Calculations on CoMgYH$_{6}$ in No. 216 with r²SCAN yield a crystal density of 3.97 g cm⁻³, a decomposition energy ΔE$_{d}$ (compound minus competing phases) of 69 meV atom⁻¹ and a crystal binding energy relative to isolated atoms of 3.12 eV per atom.
With PBEsol, we obtain for rock-salt SrSe (-2.4% biaxial strain in the (001) plane) a crystal density of 4.838 g cm⁻³, a mean nearest-neighbour distance of 3.026 Å, a shortest Se–X distance (X in the first shell) of 3.026 Å, a longest Se–neighbour distance in the first coordination sphere of 3.122 Å and a lattice strain perpendicular to the (001) planes of 0.677 %. Experimentally, unstrained SrSe (rock-salt, Fm-3m) has a density of 4.53 g/cm³ (calculated density).
With r²SCAN, we obtain for La3W2N7 in Fmm2 a crystal density of 8.75 g cm⁻³ and a crystal binding energy relative to isolated atoms of 6.40 eV per atom.
With PBE, we obtain for ScB2C2 in Pbam a crystal density of 3.25 g cm⁻³, a decomposition energy ΔE$_{d}$ (compound minus competing phases) of 43 meV atom⁻¹, a crystal binding energy relative to isolated atoms of 6.93 eV per atom and an electronic density of states at the Fermi level N(E$_{F}$) of 0.20 per eV per atom. Measurements on it find a density of 3.35 g/cm³ (from unit cell).
Calculations on galena (PbS) (+3.6% biaxial strain in the (001) plane) with r²SCAN yield a crystal density of 7.005 g cm⁻³, a mean nearest-neighbour distance of 2.961 Å, a shortest S–X distance (X in the first shell) of 2.961 Å, a longest S–neighbour distance in the first coordination sphere of 3.095 Å and a lattice strain perpendicular to the (001) planes of -0.896 %. In the lab, unstrained PbS (Fm-3m) shows a density of 7.5 g/cm³ (300 K).
With r²SCAN, we obtain for α-Zr in No. 194 a crystal density of 6.45 g cm⁻³, a crystal binding energy relative to isolated atoms of 5.68 eV per atom and an electronic density of states at the Fermi level N(E$_{F}$) of 0.76 per eV per atom. Experiment gives it a density of 6.44 g/cm³ (298 K) and a cohesive energy of 6.14 eV per atom (heat of sublimation).
With r²SCAN, we obtain for AlNa$_{3}$F$_{6}$ in No. 148 (no spin) a crystal density of 2.95 g cm⁻³ and a crystal binding energy relative to isolated atoms of 4.60 eV per atom. When AlNa3F6 (cryolite, P21/c) is measured, the density is 2.97 g/cm³ (298 K).
With r²SCAN, we obtain for pyrite-type PtP$_{2}$ in No. 205 a crystal density of 9.10 g cm⁻³, a decomposition energy ΔE$_{d}$ (compound minus competing phases) of -352 meV atom⁻¹ and a crystal binding energy relative to isolated atoms of 4.94 eV per atom. Experiment gives it a density of 9.238 g/cm³ (300 K).
Calculations on CuSiPS in No. 160 with r²SCAN yield a crystal density of 3.63 g cm⁻³, a decomposition energy ΔE$_{d}$ (compound minus competing phases) of 19 meV atom⁻¹ and a crystal binding energy relative to isolated atoms of 4.15 eV per atom.
Calculations on NaOsO3 in Pnna with r²SCAN yield a crystal density of 7.29 g cm⁻³, a decomposition energy ΔE$_{d}$ (compound minus competing phases) of 19 meV atom⁻¹ and a crystal binding energy relative to isolated atoms of 4.97 eV per atom.
Calculations on wurtzite MgSe in No. 186 with PBEsol yield a crystal density of 3.280 g cm⁻³, a mean nearest-neighbour distance of 2.569 Å, a cell parameter a of 4.219 Å, a length of lattice vector c of 6.782 Å and a shortest Mg nearest-neighbor distance of 2.569 Å. Measurements on it find a = 4.145, c = 6.723 Å (hexagonal). Measurements on MgSe (rock salt, Fm-3m) find a density of 4.2 g/cm³.
Calculations on RbYZnTe3 in R3m with r2SCAN+rVV10 yield a crystal density of 5.08 g cm⁻³, a decomposition energy ΔE$_{d}$ (compound minus competing phases) of 42 meV atom⁻¹ and a crystal binding energy relative to isolated atoms of 3.64 eV per atom.
With r²SCAN, we obtain for BPO4 in P2/c a crystal density of 3.01 g cm⁻³, a decomposition energy ΔE$_{d}$ (compound minus competing phases) of 28 meV atom⁻¹ and a crystal binding energy relative to isolated atoms of 5.91 eV per atom. As measured, BPO4 (tetragonal, I-4) has a density of 2.804 g/cm³ (X-ray density, grown by chemical transport).
Calculations on LiMnSb in F-43m with r2SCAN+rVV10 yield a crystal density of 4.60 g cm⁻³, a decomposition energy ΔE$_{d}$ (compound minus competing phases) of 67 meV atom⁻¹ and a crystal binding energy relative to isolated atoms of 3.06 eV per atom.
With r²SCAN, we obtain for Zn$_{2}$Cr$_{3}$C in No. 213 a crystal density of 6.86 g cm⁻³, a decomposition energy ΔE$_{d}$ (compound minus competing phases) of 47 meV atom⁻¹, a crystal binding energy relative to isolated atoms of 3.51 eV per atom and an electronic density of states at the Fermi level N(E$_{F}$) of 0.43 per eV per atom.
With r²SCAN, we obtain for Ni2O2F in P-1 a crystal density of 5.76 g cm⁻³ and a crystal binding energy relative to isolated atoms of 4.54 eV per atom.
Calculations on FeVO$_{4}$·H$_{2}$O in No. 15 with r2SCAN+U yield a crystal density of 3.20 g cm⁻³ and a decomposition energy ΔE$_{d}$ (compound minus competing phases) of 24 meV atom⁻¹. Experiment gives Fe2(V2O8)(H2O)2 (schubnelite, P-1) a density of 3.28 g/cm³.
With r2SCAN+rVV10, we obtain for Cu$_{2}$SrS$_{2}$ in No. 139 a crystal density of 5.28 g cm⁻³ and a crystal binding energy relative to isolated atoms of 4.35 eV per atom.
With r²SCAN, we obtain for TaGaBa$_{2}$O$_{6}$ in No. 225 a crystal density of 7.88 g cm⁻³, a decomposition energy ΔE$_{d}$ (compound minus competing phases) of -13 meV atom⁻¹ and a crystal binding energy relative to isolated atoms of 6.20 eV per atom.
Calculations on Pt$_{2}$BaSb$_{2}$ in No. 12 with r²SCAN yield a crystal density of 10.51 g cm⁻³, a decomposition energy ΔE$_{d}$ (compound minus competing phases) of -35 meV atom⁻¹, a crystal binding energy relative to isolated atoms of 4.60 eV per atom and an electronic density of states at the Fermi level N(E$_{F}$) of 0.50 per eV per atom.
Calculations on LiCaC2N in Cm with PBEsol yield a crystal density of 2.32 g cm⁻³.
With r²SCAN, we obtain for K$_{3}$Sb$_{3}$O$_{8}$ in No. 164 a crystal density of 4.20 g cm⁻³, a decomposition energy ΔE$_{d}$ (compound minus competing phases) of 230 meV atom⁻¹ and a crystal binding energy relative to isolated atoms of 3.87 eV per atom.
Calculations on baddeleyite-type TiO2 in P21/c with r2SCAN+rVV10 yield a crystal density of 4.61 g cm⁻³, a decomposition energy ΔE$_{d}$ (compound minus competing phases) of 26 meV atom⁻¹ and a crystal binding energy relative to isolated atoms of 6.89 eV per atom. When it is measured, the density is 4.72 g/cm³ (akaogiite). When TiO2 (phase not stated) is measured, the cohesive energy is 436 kcal/mol (298 K).
Calculations on Ni$_{6}$GeSi$_{2}$ in No. 190 with r²SCAN yield a crystal density of 8.02 g cm⁻³, a decomposition energy ΔE$_{d}$ (compound minus competing phases) of 9 meV atom⁻¹, a crystal binding energy relative to isolated atoms of 5.01 eV per atom and an electronic density of states at the Fermi level N(E$_{F}$) of 0.29 per eV per atom.
With r²SCAN, we obtain for MgBaK3Si in P-3m1, trigonal a crystal density of 1.53 g cm⁻³, a decomposition energy ΔE$_{d}$ (compound minus competing phases) of 116 meV atom⁻¹, a crystal binding energy relative to isolated atoms of 1.95 eV per atom and an electronic density of states at the Fermi level N(E$_{F}$) of 0.73 per eV per atom.
With r²SCAN, we obtain for CrCsTe$_{2}$ in No. 119 a crystal density of 4.84 g cm⁻³, a decomposition energy ΔE$_{d}$ (compound minus competing phases) of 136 meV atom⁻¹, a crystal binding energy relative to isolated atoms of 2.84 eV per atom and an electronic density of states at the Fermi level N(E$_{F}$) of 0.49 per eV per atom.
With r²SCAN, we obtain for Ga$_{2}$Mn$_{2}$Mo in No. 139 a crystal density of 7.65 g cm⁻³, a crystal binding energy relative to isolated atoms of 3.57 eV per atom and an electronic density of states at the Fermi level N(E$_{F}$) of 0.799 per eV per atom.
Calculations on PtB in P63/mmc with r²SCAN yield a crystal density of 14.63 g cm⁻³, a crystal binding energy relative to isolated atoms of 5.90 eV per atom and an electronic density of states at the Fermi level N(E$_{F}$) of 0.306 per eV per atom. As measured, PtB (P63/mmc) has a density of 17.25 g/cm³ (hexagonal, theoretical density).
Calculations on ZnCS3 in R-3c with r²SCAN yield a crystal density of 3.344 g cm⁻³, a mean nearest-neighbour distance of 1.868 Å, a cell parameter a of 5.751 Å, a length of lattice vector c of 18.06 Å and a mean radius of the first coordination shell around the sulfur site of 1.702 Å.
With r²SCAN, we obtain for TiMnLiO$_{4}$ in No. 74 a crystal density of 3.92 g cm⁻³, a decomposition energy ΔE$_{d}$ (compound minus competing phases) of 21 meV atom⁻¹ and a crystal binding energy relative to isolated atoms of 5.65 eV per atom.
With r²SCAN, we obtain for Ba2ThO4 in I4/mmm a crystal density of 6.69 g cm⁻³, a decomposition energy ΔE$_{d}$ (compound minus competing phases) of 80 meV atom⁻¹ and a crystal binding energy relative to isolated atoms of 6.37 eV per atom.
Calculations on Cr$_{3}$O$_{6}$H$_{2}$ in No. 12 with r2SCAN+U yield a crystal density of 4.51 g cm⁻³, a decomposition energy ΔE$_{d}$ (compound minus competing phases) of 3 meV atom⁻¹ and an electronic density of states at the Fermi level N(E$_{F}$) of 0.12 per eV per atom.